With DFT (r2SCAN), we obtain for SnSb2Se5 in P1 (remark: signs depend on the cell's orientation) a SHG coefficient d32 of -22.7 pm/V, a SHG coefficient d33 of -20.3 pm/V, a SHG coefficient d13 of 13.8 pm/V, a SHG coefficient d11 of 13.7 pm/V, a SHG coefficient d23 of -13.4 pm/V and a SHG coefficient d16 of 10.5 pm/V.
With DFT (r2SCAN), we obtain for ZnO (zinc monoxide) in P63mc (remark: signs depend on the cell's orientation) a SHG coefficient d33 of -24.1 pm/V and a SHG coefficient d31 of 11.0 pm/V.
With DFT (r2SCAN), we obtain for Y4O(NO3)(OH)9 in P21 (remark: signs depend on the cell's orientation) a SHG coefficient d22 of 0.61 pm/V, a SHG coefficient d23 of -0.29 pm/V, a SHG coefficient d14 of -0.27 pm/V and a SHG coefficient d16 of -0.05 pm/V.
Calculations on CaMg2CrN4 in Pmn21 with DFT (r2SCAN) (remark: signs depend on the cell's orientation) yield a SHG coefficient d33 of -12.5 pm/V, a SHG coefficient d31 of 8.46 pm/V and a SHG coefficient d32 of 2.32 pm/V.
Calculations on La3AgSiS7 in P63 with DFT (r2SCAN) (remark: signs depend on the cell's orientation) yield a SHG coefficient d31 of 2.38 pm/V and a SHG coefficient d33 of 0.76 pm/V.
With DFT (r2SCAN), we obtain for La5InSe8 in I-4 (remark: signs depend on the cell's orientation) a SHG coefficient d14 of 16.6 pm/V and a SHG coefficient d31 of 6.27 pm/V.